At the DFT (r2SCAN) level, NdZnAsO in P4/nmm shows a per-axis rms displacement of Nd atoms from equilibrium at 298 K of 0.077 Å, a per-axis rms displacement of Zn atoms from equilibrium at 298 K of 0.107 Å, a per-axis rms displacement of As atoms from equilibrium at 298 K of 0.091 Å and a per-axis rms displacement of O atoms from equilibrium at 298 K of 0.082 Å.
According to DFT (r2SCAN), ScHf₂Pd₃ in #74 has a N(E_F) including spin-orbit coupling of 0.79 per eV per atom.
According to r2SCAN+rVV10, SrLaAuSe₃ in #11 has an energy separation between the two highest valence bands of 0.55 eV.
According to hybrid DFT (HSE06), LiAcO(TeO₃) in #11 has a calculated band gap of 4.05 eV.
At the DFT (r2SCAN) level, PbS in #186 shows a r2SCAN band gap without spin-orbit coupling of 0.56 eV. When PbS (Fm-3m) is measured, the band gap is 0.41 eV (direct).
At the DFT (r2SCAN) level, Ni2Pd2Zn3 in R-3m shows an unscreened Drude plasma energy of 5.19 eV, an unscreened plasma energy (minimum over polarisation directions) of 4.96 eV, a lowest volume plasmon energy E_p of 12.49 eV, a LSPR quality factor −ε′/ε″ (λ = 633 nm) of 0.48, a solar-weighted absorptance of an optically thick sample of 36 % and a visible light transmittance of a 10 nm film of 29 %.
According to DFT (r2SCAN), NdMn₄Al₈ in #139 has an average Bader charge of Nd of 1.32 e, an average Bader charge of Mn of -0.99 e and an average Bader charge of Al of 0.33 e.
At the hybrid DFT (HSE06) level, ordered TiI₀.₅Br₁.₅ in #31 shows a calculated band gap of 2.56 eV.
According to r2SCAN+rVV10, Ba₂Al₂S₅ in #15 has an electron effective mass at 15° from the normal to the ab plane of 0.65 mₑ, an effective mass m_n* for electrons 15° away from the a axis of 0.87 mₑ and an effective electron mass in the b direction of 0.91 mₑ.
At the DFT (r2SCAN) level, CoNi5As in P4/mmm shows a resistivity–mean free path product along the worst axis of 32.6 ×10⁻¹⁶ Ω m².
According to SevenNet-l3i5 (machine-learned potential), ScCu₂O₄ in #88 has a formation enthalpy of -1.58 eV per atom.
At the DFT (r2SCAN) level, ScNbFe₂ in #123 shows a DOS at E_F of 0.32 per eV per atom.
At the PBEsol+DMFT level, NbNi4 in R-3m shows a maximum long-time d-shell magnetic moment in the paramagnetic phase of 0.334 μ_B, a largest unscreened (instantaneous) d-shell local moment of 1.723 μ_B and a mass enhancement m*/m of 2.175.
According to r2SCAN shifted to the HSE06 gap, K₂AuO₂ in #139 has a n_⊥c (λ = 589 nm) of 1.38 and an index of refraction for c-polarized light (589 nm) of 2.28.
At the hybrid DFT (HSE06) level, wurtzite BeS shows a magnetization M of 0.00 μB/atom.
According to r2SCAN with HSE06 band edges, an Al(Zn) center in ordered Cd₀.₂₅Zn₀.₇₅O in #31 (under growth conditions most conducive to the defect, on the 2a site at (0, 0.82, 0.5)) (remark: further charges may be stable) has a ΔE_f(q = +1) with the Fermi energy at the VBM of -2.08 eV.
According to r2SCAN+U+rVV10, LiTiBr₄ in #10 has a magnetization M of 0.00 μB/atom.
At the r2SCAN+rVV10 level, TlScIn₂Cl₆ in #148 shows a m_e* in the ab plane of 2.1 mₑ and an electron effective mass along [001] of 0.97 mₑ.
At the hybrid DFT (HSE06) level, Ba₆AsP₂N in #14 shows a calculated min. direct gap of 1.25 eV and a calculated electronic band gap E_g with SOC included of 1.24 eV.
At the DFT (r2SCAN) level, the (100) surface plane of BeCdSn₂As₄ in #82 (14.5 Å thick) shows a calculated band gap of 1.04 eV.
At the r2SCAN + spin-orbit coupling level, Sr₃GaHO₄ in #140 shows a VB spin splitting of 0.00 meV, a k-linear spin-splitting coefficient of the valence band of 0.00 eV Å, a conduction-electron spin splitting of 0.00 meV and a conduction-band spin-splitting coefficient α of 0.00 eV Å.
At the DFT (r2SCAN) level, RbCoTe₂ in #164 shows a ρ of 5.97 g/cm^3 and an E_coh of 2.96 eV per atom.
At the hybrid DFT (HSE06) level, a Li(Mg) center in Mg₃Nb₂O₈ in #64 (crystallographic site 8e, x/a = 0.25, y/b = 0.13, z/c = 0.25) (remark: further charges may be stable) shows a transition level ε(+1/0) measured from the VBM of 0.32 eV, a transition level ε(+1/0) measured down from the CBM of 5.79 eV, a transition level ε(0/-1) measured from the VBM of 0.85 eV and a transition level ε(0/-1) measured down from the CBM of 5.26 eV.
At the r2SCAN+U level, Cr₄Ti₂O₉ in #9 shows a max. atomic moment of 2.41 μ_B, a saturation magnetisation μ_0M_s of 0.00 T and an energy gain of the FM state over the most stable alternative spin configuration of -30 meV per magnetic atom.